Simulation summary

r²SCAN+rVV10 run on AgKNaSb (#11) finished: electron mass (along b) = 0.16 m_e, electron mass (at 5° from c) = 0.64 m_e, electron mass (at 5° from the normal to the bc plane) = 0.94 m_e
r²SCAN+rVV10 run on C6H6OS4 (#9) finished: electron mass (along b) = 1.6 m_e, electron mass (at 6° from a) = 11 m_e
r²SCAN+rVV10 run on ClNpTe (#59) finished: electron mass (along b) = 2.9 m_e, electron mass (along a) = 3.0 m_e, electron mass (along c) = 17 m_e
r2SCAN run on Al2Ba3O16P4 (#2) finished: electron mass (at 15° from [11−1]) = 0.52 m_e, electron mass (at 19° from [101]) = 0.54 m_e, electron mass (at 3° from [011]) = 0.57 m_e
r²SCAN+U run on Li6O12V5 (#1) finished: electron mass (at 8° from [11−1]) = 1.0 m_e, electron mass (at 4° from [1−10]) = 3.6 m_e, electron mass (at 28° from [110]) = 19 m_e
r²SCAN+rVV10 run on Cl4I2Rb2Tc (#139) finished: electron mass (in the ab plane) = 6.0 m_e, electron mass (along c) = 9.4 m_e
r²SCAN+rVV10 run on Na2CaPbCl6 (R3) finished: electron mass (in the ab plane) = 1.4 m_e, electron mass (along c) = 2.1 m_e
r2SCAN run on C2Rb2 (#62) finished: electron mass (along a) = 1.3 m_e, electron mass (along b) = 1.4 m_e, electron mass (along c) = 15 m_e
r²SCAN+rVV10 run on CsYSeS (P63mc) finished: electron mass (in the ab plane) = 0.49 m_e, electron mass (along c) = 0.56 m_e
r²SCAN+rVV10 run on Cs2P2Se6 (#71) finished: electron mass (along a) = 0.67 m_e, electron mass (along c) = 0.80 m_e, electron mass (along b) = 1.9 m_e
r²SCAN+rVV10 run on PRb3S4 (#62) finished: electron mass (along b) = 0.68 m_e, electron mass (along a) = 2.2 m_e, electron mass (along c) = 3.0 m_e
r²SCAN+rVV10 run on ZnInAlTe4 (I-4) finished: electron mass (in the ab plane) = 0.36 m_e, electron mass (along c) = 0.28 m_e